With PBEsol, we obtain for InGeSb (Cm) an E_form of 0.1 eV per atom.